First-principles data

Compound & Space group & Theory & Result \\
\hline
Au6In & C2/m & PET-OMAD-S (machine-learned potential) & cell volume V 244.2 Å³; number of atoms in the cell 14; volume per atom 17.44 Å³ \\
Zr$_2$B & R$\bar{3}$m, No. 166 & r2SCAN & cell volume V (hexagonal axes, 18 atoms) 306.4 Å³ \\
K2PdS2 & Cmc21 & PET-OMAD-S (machine-learned potential) & cell volume V 486.2 Å³; number of atoms in the cell 20; volume per atom 24.31 Å³ \\
rhombohedral BiAlO$_3$ & - & LDA & cell volume V (hexagonal axes) 318.2 Å³; number of atoms in the cell 30 \\
Ag$_{16}$Zn$_8$SnSi$_7$O$_{32}$ & P1, No. 1 & r2SCAN & cell volume V 845.4 Å³; number of formula units Z 1; volume per atom 13.21 Å³ \\
Sn$_2$CdO$_2$I$_2$ & C2/m, No. 12 & vdW-DF3-opt2 & cell volume V (Z = 2) 347.6 Å³ \\
Cu$_2$MnVS$_4$ & P$\bar{4}$2m, No. 111 & r2SCAN & cell volume V (Z = 1) 165.0 Å³; volume per atom 20.63 Å³ \\
VO$_2$ & P$\bar{1}$, No. 2 & r2SCAN & cell volume V 139.9 Å³; number of formula units Z 4 \\
In$_3$As$_2$ & R$\bar{3}$m, No. 166 & PET-OMat-S (machine-learned potential) & cell volume V (hexagonal axes, 15 atoms) 381.6 Å³ \\
Ta$_3$Au$_2$ & I4/mmm, No. 139 & SevenNet-l3i5 (machine-learned potential) & cell volume V 180.4 Å³; number of formula units Z 2 \\
HgGeSe & P3m1 & rev-vdW-DF2 & cell volume V (3 atoms) 77.08 Å³ \\
GaAl2P3 & Imm2 & LDA & cell volume V 241.0 Å³; number of atoms in the cell 12 \\